DFT results

Formula & Symmetry & Theory & Result \\
\hline
Cd3Zn3Se2Te4 & P3m1 & PBE & unit cell volume (12 atoms) 365.5 Å³ \\
MgHf4N5 & I4/m & PBEsol & conventional cell volume (Z = 2) 222.2 Å³ \\
LaRh3B & Pm-3m & HSE06 & unit-cell volume 76.17 Å³; number of atoms in the cell 5; volume per atom 15.23 Å³ \\
Sc10MnRu & P-1 & MACE-MPA-0 (machine-learned potential) & cell volume V 267.4 Å³; number of atoms in the cell 12 \\
AuGe7V16O48 & P1 & r2SCAN+U & unit cell volume (72 atoms) 741.6 Å³ \\
ScGe2 & Cmcm & PBEsol & cell volume (Z = 4) 213.4 Å³ \\
Ta6CN2 & P312 & PET-OMAD-S (machine-learned potential) & conventional cell volume (Z = 1) 119.2 Å³ \\
Co3NiV2Si6 & Fmm2 & AM05 & unit cell volume 613.7 Å³; number of atoms in the cell 48 \\
SrZnGa3 & Fmm2 & vdW-DF3-opt1 & unit cell volume (Z = 4) 401.7 Å³ \\
ordered Rb0.5K0.5Cl & R-3m & PBEsol & unit-cell volume (hexagonal axes) 390.0 Å³; number of atoms in the cell 12 \\
CoIn & Pm-3m & PBEsol & conventional cell volume 29.08 Å³; number of formula units Z 1 \\
half-Heusler ZrIrAs & - & PBEsol & unit cell volume 225.8 Å³; number of formula units Z 4; volume per atom 18.82 Å³ \\
Na2HgO2 & I4/mmm & r2SCAN & cell volume (Z = 2) 152.6 Å³ \\
K3V(O2)4 & I-42m & r2SCAN & unit cell volume (Z = 2) 341.0 Å³ \\
EuSO4 & Cmcm & r2SCAN+rVV10 & volume of the unit cell (Z = 4) 340.1 Å³ \\
Ba3CoV2O9 & P-3m1 & PBEsol & conventional cell volume 181.3 Å³; number of atoms in the cell 15 \\
Zr4PdAu & P4/mmm & PET-MAD-S 1.6 (machine-learned potential) & cell volume V (6 atoms) 123.8 Å³ \\
Hf3TaC & Pm-3m & PBEsol & conventional cell volume 88.38 Å³; number of atoms in the cell 5 \\
CdPbGeO4 & Pmc21 & r2SCAN+rVV10 & conventional cell volume (14 atoms) 192.1 Å³ \\
Ag3Cl4 & Pm-3m & r2SCAN & volume of the conventional unit cell 154.3 Å³; number of atoms in the cell 7 \\
La2Zn2AsSbO2 & P4mm & LDA & cell volume V 153.1 Å³; number of formula units Z 1 \\
La15Cu16AlO48 & R3 & r2SCAN+U & cell volume V (hexagonal axes) 2750 Å³; number of atoms in the cell 240 \\
zinc blende Si0.5Ge0.5 & F-43m & PET-MAD-S 1.6 (machine-learned potential) & unit cell volume 171.3 Å³; number of atoms in the cell 8 \\
MgZn2-type HfMn2 & - & r2SCAN+rVV10 & unit-cell volume (12 atoms) 186.8 Å³ \\
C11H10Br2N4 & C2/c & r2SCAN+rVV10 & cell volume 1196 Å³; number of formula units Z 4 \\
stannite Cu2ZnGeTe4 & - & optB88-vdW & volume of the conventional unit cell (Z = 2) 462.3 Å³ \\
Ca3La6BC2Pb3 & C2/m & r2SCAN & unit cell volume (30 atoms) 846.2 Å³ \\
WRhPtNi & I-4m2 & r2SCAN+rVV10 & cell volume 108.6 Å³; number of atoms in the cell 8 \\
CsGaOSe & Pmm2 & MACE-MPA-0 (machine-learned potential) & conventional cell volume (Z = 1) 104.7 Å³ \\
TiFe5Si4 & C2/m & r2SCAN & cell volume 211.6 Å³; number of atoms in the cell 20 \\
Hg2Mo2NiIr3 & I4mm & PBEsol & conventional cell volume 244.1 Å³; number of atoms in the cell 16 \\
Cs6NiO4 & P63mc & PBE+U & unit cell volume (Z = 2) 655.4 Å³ \\